{"formula": "Heusler YPd2Sn", "xc": "r2SCAN", "isochoric heat capacity (50 K) [J/(mol K)]": 54.0, "isochoric heat capacity (100 K) [J/(mol K)]": 82.0, "isochoric heat capacity (200 K) [J/(mol K)]": 94.8, "isochoric heat capacity (298 K) [J/(mol K)]": 97.6, "isochoric heat capacity (600 K) [J/(mol K)]": 99.2, "isochoric heat capacity (1000 K) [J/(mol K)]": 99.6}
{"formula": "Cu2TiP2", "sg": "P-3m1", "xc": "r2SCAN", "lowest optical phonon at the zone centre (negative if imaginary) [cm⁻¹]": 123.2, "mean linear thermal expansion coefficient at 300 K [10⁻⁶/K]": 12.74, "mean Grüneisen parameter at 300 K": 2.021, "heat capacity at constant pressure at 300 K [J/(mol K)]": 115.55, "entropy at 298.15 K [J/(mol K)]": 142.30}
{"formula": "trigonal La3SbSe2", "sg": "P-3m1", "xc": "r²SCAN+rVV10", "energy above hull [meV/atom]": 8, "cohesive energy [eV/atom]": 5.50, "states at Fermi level [per eV per atom]": 0.45, "unenhanced Sommerfeld coefficient [mJ/(mol K²)]": 6.36, "density [g/cm³]": 6.37, "formation energy with spin-orbit coupling [eV/atom]": -2.021}
{"formula": "orthorhombic Hf6CrRu5", "sg": "Immm", "xc": "r2SCAN", "energy above hull [meV/atom]": 39, "cohesive energy [eV/atom]": 6.78, "states at Fermi level [per eV per atom]": 0.39, "unenhanced Sommerfeld coefficient [mJ/(mol K²)]": 11.0, "density [g/cm³]": 13.33, "formation energy with spin-orbit coupling [eV/atom]": -0.692}